DFT results

Fe2CoNi [P4/mmm, tetragonal] | DFT (PBE) | magnetic moment per formula unit 7.78 μB
cubic perovskite TlMnCl3 [Pm-3m, cubic] | DFT-LDA | magnetic moment per formula unit 0.00 μB
LaNiPuS4 [P2_1/m, monoclinic] | r2SCAN meta-GGA | magnetic moment per formula unit 3.83 μB
LaGaN2 [P4/nmm, tetragonal] | r2SCAN meta-GGA | magnetic moment per formula unit 0.00 μB
chalcopyrite ZnSnAs2 | HSE06+D3 | magnetic moment per formula unit 0.00 μB
AlMo3N5 [P2_1, monoclinic] | r2SCAN meta-GGA (remark: the magnetic order is undecided) | magnetic moment per formula unit 0.00 μB
WRuCo4 [F-43m, cubic] | rMS-RPBEl (remark: another spin order may be lower) | magnetic moment per formula unit 6.74 μB
Sr2Ni9Ge [Cmmm, orthorhombic] | r2SCAN meta-GGA (remark: the magnetic order is undecided) | magnetic moment per formula unit 2.93 μB
SmCu6In6 [Immm, orthorhombic] | r2SCAN meta-GGA (remark: 4f moments left out) | magnetic moment per formula unit 0.00 μB
CoTeSe [Pmn2_1, orthorhombic] | r2SCAN meta-GGA | magnetic moment per formula unit 1.00 μB
Cs2ScSbTe4 [P2/m] | r²SCAN+D3 | magnetic moment per formula unit 0.00 μB
AlB2-type VB2 [P6/mmm, hexagonal] | rev-vdW-DF2 | magnetic moment per formula unit 0.00 μB
γ-Li2BeSiO4 | r2SCAN meta-GGA | magnetic moment per formula unit 0.00 μB
Li8SnSi [P4/m, tetragonal] | r2SCAN meta-GGA | magnetic moment per formula unit 0.00 μB
Fe3PtB2 [Fmm2, orthorhombic] | vdW-DF (remark: another spin order may be lower) | magnetic moment per formula unit 6.78 μB
Co3Al [P4/mmm, tetragonal] | r2SCAN meta-GGA | magnetic moment per formula unit 4.8 μB
La2Y2Ni3O10 [I4/mmm, tetragonal] | r2SCAN meta-GGA (remark: another spin order may be lower) | magnetic moment per formula unit 3.37 μB
La2EuRh2Te2 [R-3m, rhombohedral] | DFT (PBE) | magnetic moment per formula unit 6.96 μB
SrCuScF6 [P-31c, trigonal] | r2SCAN meta-GGA | magnetic moment per formula unit 0.00 μB
ZnHfO3 [R-3, rhombohedral] | r2SCAN meta-GGA | magnetic moment per formula unit 0.00 μB
Rb2NiAs2 [Cmcm, orthorhombic] | DFT (PBE) | magnetic moment per formula unit 0.00 μB
CoRu2Ga2Al [P4/mmm] | r2SCAN meta-GGA | magnetic moment per formula unit 0.00 μB
cubic Laves phase LuFe2 | r2SCAN meta-GGA | magnetic moment per formula unit 3.7 μB
TiPdGe [P-62m, hexagonal] | DFT (PBE) | magnetic moment per formula unit 0.00 μB
Cs2Ni3In5 [R-3m, rhombohedral] | r2SCAN meta-GGA | magnetic moment per formula unit 0.00 μB
PmErIn2Te4 [R-3m, rhombohedral] | r2SCAN meta-GGA (remark: 4f moments left out) | magnetic moment per formula unit 0.00 μB
CoSbO3 [P2_1/c, monoclinic] | r²SCAN+U+rVV10 | magnetic moment per formula unit 0.00 μB
Heusler Co2MnGa [Fm-3m] | DFT (PBE) | magnetic moment per formula unit 4.15 μB
Ba2La4CuPtO10 [Cmmm, orthorhombic] | HSE06 hybrid DFT (remark: the magnetic order is undecided) | magnetic moment per formula unit 1.00 μB
Nb4CN3 [R-3m, rhombohedral] | r2SCAN meta-GGA | magnetic moment per formula unit 0.00 μB
Fe2Co2Al [I4/mmm] | r2SCAN meta-GGA (remark: the magnetic order is undecided) | magnetic moment per formula unit 7.73 μB
La2BiO2 [Cmcm, orthorhombic] | r2SCAN meta-GGA | magnetic moment per formula unit 0.00 μB